{"compound": "rhombohedral Bi3InSe6", "space_group": "R3m", "method": "r2SCAN and r2SCAN+rVV10", "high-frequency dielectric constant": 14.0, "ε_ion": 36.2, "refractive index": 3.74, "birefringence Δn": 0.704, "reflectance in the transparent region below the gap": 0.334, "electronic dipole polarizability [Å³ per formula unit]": 54.5}
{"compound": "hexagonal CaMgIn", "space_group": "P6_3/mmc", "method": "r2SCAN", "atomic volume [Å^3/atom]": 26.9}
{"compound": "rhombohedral C2H5NO", "space_group": "R3c", "method": "r2SCAN+rVV10", "formation energy per atom [eV per atom]": -0.46}
{"compound": "trigonal Ba3Ag2Zn2Sb4", "space_group": "P-3m1", "method": "r2SCAN+rVV10", "imaginary part of the interband dielectric function at 3 eV": 12, "imaginary part of the interband dielectric function at 5 eV": 8.1}